First-principles data

## TaCoAl (space group Cmmm)
DFT-PBEsol results
volume of the conventional unit cell (Z = 4): 167.1 Å³